Simulation summary

At the r²SCAN + SOC level, electrons in BeZnGe2As4 (space group I-42m) (remark: The undoped crystal's own electrons and holes change the coefficient by 10 μV/K or more up to 10¹⁸ per cm³ at 300 K, up to 10¹⁹ at 600 K and up to 10¹⁹ at 900 K, and the second set's often at heavier doping and lower temperature too. Those values hang on the gap, and on giving electrons and holes the same relaxation time. r2SCAN can close a real gap. HSE06 gives these bands a gap of 0.37 eV) shows a Seebeck coefficient at 300 K (doping 1e+18 per cm³) of -100 μV/K, a Seebeck coefficient at 300 K (doping 1e+19 per cm³) of -116 μV/K and a Seebeck coefficient at 300 K (doping 1e+20 per cm³) of -38 μV/K. At the r²SCAN+rVV10 level, amorphous Sn56Al39In5 oxide (remark: a learned potential made the glass) shows a Cahill-Pohl minimum thermal conductivity at 300 K of 1.1 W/(m K), a Cahill-Pohl minimum thermal conductivity at high temperature of 1.3 W/(m K), a longitudinal speed of sound of 5.95 km/s and a transverse speed of sound of 3.20 km/s. At the SOGGA11 level, V substituting for Mo (next to 2 S and 4 Te) in TiMo3S2Te6 (space group Pm) (1 in 6) shows a density of states within about 0.4 eV of the Fermi level of 0.549 states/eV per atom. At the r²SCAN + SOC level, valence-band holes in BaSr2(PO4)2 (space group R-3m) shows a Seebeck coefficient at 900 K (doping 1e+18 per cm³) of 867 μV/K, a Seebeck coefficient at 900 K (doping 1e+19 per cm³) of 669 μV/K, a Seebeck coefficient at 900 K (doping 1e+20 per cm³) of 470 μV/K and a Seebeck coefficient at 900 K (doping 1e+21 per cm³) of 271 μV/K. Experiment gives Bi2S3 (Pnma) a bulk modulus of 36.6 GPa. At the HSE06+D3 level, bismuthinite (Bi2S3) (space group Pnma) shows a bulk modulus of 45 GPa. According to r²SCAN, Ba3InGaSi2 (barium indium gallium silicide) (space group Imm2) has a resistivity times mean free path along worst axis of 384 ×10⁻¹⁶ Ω m². According to r²SCAN, the Gd-Mg-Ga compound GdMgGa (space group P-62m) has an electrons per atom (filled shells, Gd 5d) of 2.2, a band centre from the Fermi level (filled shells, Gd 5d) of -1.92 eV, an electrons per atom (filled shells, Gd 4f) of 7.0, a band centre from the Fermi level (filled shells, Gd 4f) of -5.64 eV, an electrons per atom (filled shells, Ga 4s) of 1.3 and a band centre from the Fermi level (filled shells, Ga 4s) of -6.39 eV. At the r²SCAN+rVV10 level, Rb3PrNd2S6 (space group C2/m) (remark: 4f levels left out) shows an energy above hull of 0.0 meV/atom and a density of 4.16 g/cm³.